At the r2SCAN+rVV10 level, CuZn(110) on top of molybdenum diboride (10−14) (rhombohedral molybdenum diboride structure) shows an interface separation energy of 2.84 J/m^2, a work of adhesion (lesser of the work of separation and twice the metal surface energy) of 2.84 J/m^2, a contact angle θ of 41 deg and an interfacial distance of 1.77 Å. At the r2SCAN+rVV10 level, the cubic tantalum nitride (100)/hafnium nitride (100) interface shows a work of separation per unit area of 3.96 J/m^2, a shortest film–substrate distance of 2.15 Å and a V_CPD of 0.938 eV. According to r2SCAN+rVV10, the dirhodium phosphide (110)/AlGaN2(100) [wurtzite (11-20)] interface (remark: this method failed a lab check: work of separation) has a work of separation per unit area of 2.03 J/m^2. According to r2SCAN+rVV10, the Bi3Se4(0001)/FeNi3(111) interface has a work of separation per unit area of 1.93 J/m^2, a shortest film–substrate distance of 2.31 Å and a V_CPD of -0.47 eV. According to r2SCAN+rVV10, the thallium bismuth sulfide (10-11)/tin dioxide (100) interface has a work of separation per unit area of 0.550 J/m^2, a shortest film–substrate distance of 2.60 Å and an interface dipole (ID) of -1.75 eV. At the r2SCAN+rVV10 level, the indium(101)/YNi2(111) interface, coincidence cell 2 shows a work of separation per unit area of 2.78 J/m^2, a shortest film–substrate distance of 2.48 Å and a V_CPD of 0.256 eV. According to r2SCAN+rVV10, the yttrium platinum antimonide (100)/tantalum oxynitride (11-1) interface has a work of separation per unit area of 1.27 J/m^2, a shortest film–substrate distance of 2.10 Å and an interface dipole (ID) of -0.372 eV. At the r2SCAN+rVV10 level, the barium hexafluorosilicate (10-10)/bismuth silicon oxide (100) interface shows a work of separation per unit area of 0.457 J/m^2, a shortest film–substrate distance of 2.61 Å and an interface dipole (ID) of 0.325 eV. At the r2SCAN+rVV10 level, the yttrium fluoride (010)/ScNiSb(110) interface shows a work of separation per unit area of 0.725 J/m^2, a shortest film–substrate distance of 2.15 Å and an interface dipole (ID) of -0.342 eV. At the r2SCAN+rVV10 level, the beryllium(0001)/platinum disulfide (0001) interface (remark: this method failed a lab check: work of separation) shows a work of separation per unit area of 0.640 J/m^2. According to r2SCAN+rVV10, the ruthenium dioxide (110)/platinum diselenide (0001) interface has a work of separation per unit area of 0.613 J/m^2, a shortest film–substrate distance of 1.79 Å and a V_CPD of 0.612 eV. According to r2SCAN+rVV10, the neodymium hexaboride (111)/lanthanum monoselenide (100) interface has a work of separation per unit area of 1.18 J/m^2, a shortest film–substrate distance of 2.64 Å and a V_CPD of 1.74 eV. At the r2SCAN+rVV10 level, Pm-3m ScPt(110) on P-4m2 AlInAs2(112) [zincblende (110)] (remark: this method failed a lab check: work of separation) shows a work of separation per unit area of 1.87 J/m^2. According to r2SCAN+rVV10, the zirconium digermanide (010)/holmium(10-10) interface has a work of separation per unit area of 3.49 J/m^2, a shortest film–substrate distance of 2.83 Å and a V_CPD of 1.50 eV. At the r2SCAN+rVV10 level, the silicon(100)/zinc monoarsenide (010) interface, coincidence cell 2 shows a work of separation per unit area of 1.44 J/m^2, a shortest film–substrate distance of 2.35 Å and an interface dipole (ID) of 0.293 eV. At the r2SCAN+rVV10 level, the aluminum(111)/Sb2Te2Se(0001) interface (remark: this method failed a lab check: work of separation) shows a work of separation per unit area of 0.48 J/m^2. At the r2SCAN+rVV10 level, the strontium pyroborate (001)/aluminum phosphide (110) interface shows a work of separation per unit area of 1.66 J/m^2, a shortest film–substrate distance of 1.87 Å and an interface dipole (ID) of -3.90 eV. According to r2SCAN+rVV10, cobalt(0001) on top of calcium fluoride (111) (fluorite structure) (remark: this method failed a lab check: a work of adhesion's change between two substrates) has an interface separation energy of 0.490 J/m^2, a work of adhesion (lesser of the work of separation and twice the metal surface energy) of 0.493 J/m^2 and a contact angle θ of 144 deg. According to r2SCAN+rVV10, tungsten(110) on top of vanadium monoboride (111) (CrB structure) has an interface separation energy of 5.57 J/m^2, a work of adhesion (lesser of the work of separation and twice the metal surface energy) of 5.57 J/m^2, a contact angle θ of 65 deg and an interfacial distance of 1.72 Å. According to r2SCAN+rVV10, the disilicon dinitride oxide (110)/Bi2MoO6(120) interface has a work of separation per unit area of 1.82 J/m^2, a shortest film–substrate distance of 1.64 Å and an interface dipole (ID) of 0.92 eV. According to r2SCAN+rVV10, the praseodymium oxyiodide (001)/orthorhombic cesium lead bromide (010) interface has a work of separation per unit area of 0.236 J/m^2, a shortest film–substrate distance of 3.49 Å and an interface dipole (ID) of -0.432 eV. At the r2SCAN+rVV10 level, the InGaP2(112) [zincblende (110)]/zinc fluoride (100) interface shows a work of separation per unit area of 0.89 J/m^2, a shortest film–substrate distance of 1.90 Å and an interface dipole (ID) of -1.06 eV. According to r2SCAN+rVV10, the niobium(100)/beryllium selenide (100) interface (remark: this method failed a lab check: work of separation) has a work of separation per unit area of 2.35 J/m^2. At the r2SCAN+rVV10 level, the magnesium fluoride (101)/barium germanate (001) interface shows a work of separation per unit area of 0.98 J/m^2, a shortest film–substrate distance of 2.07 Å and an interface dipole (ID) of 1.75 eV. According to r2SCAN+rVV10, the manganese sulfide (100)/cubic zirconia(110) interface has a work of separation per unit area of 1.44 J/m^2, a shortest film–substrate distance of 2.13 Å and an interface dipole (ID) of 1.25 eV. According to r2SCAN+rVV10, P-3m1 Ag2F(10-10) on C2/m Ga2O3(100) (remark: this method failed a lab check: work of separation) has a work of separation per unit area of 1.39 J/m^2. According to r2SCAN+rVV10, the magnesium oxide (100)/zinc tin arsenide (100) interface has a work of separation per unit area of 0.570 J/m^2, a shortest film–substrate distance of 2.15 Å and an interface dipole (ID) of -1.14 eV. According to r2SCAN+rVV10, the palladium ditelluride (0001)/molybdenum trioxide (100) interface (remark: this method failed a lab check: work of separation) has a work of separation per unit area of 0.37 J/m^2. At the r2SCAN+rVV10 level, gold(001) on top of boron nitride (0001) (layered boron nitride structure) (remark: this method failed its lab check) shows an interface separation energy of 0.51 J/m^2, a work of adhesion (lesser of the work of separation and twice the metal surface energy) of 0.51 J/m^2 and a contact angle θ of 129 deg. Experimentally, Au on BN (cubic) has a work of adhesion of 0.189 J/m² (polycrystal, liquid metal, high pressure high temperature contact, from solidified droplets, wetting angle). According to r2SCAN+rVV10, the lanthanum vanadate (010)/germanium(110) interface has a work of separation per unit area of 0.812 J/m^2, a shortest film–substrate distance of 1.98 Å and an interface dipole (ID) of -1.26 eV. According to r2SCAN+rVV10, the Sm2O2Te(102)/cubic zinc sulfide (100) interface has a work of separation per unit area of 0.970 J/m^2, a shortest film–substrate distance of 1.96 Å and an interface dipole (ID) of -1.29 eV. According to r2SCAN+rVV10, the beryllium(0001)/copper(100) interface, coincidence cell 3 has a work of separation per unit area of 3.47 J/m^2, a shortest film–substrate distance of 2.15 Å and a V_CPD of 0.842 eV.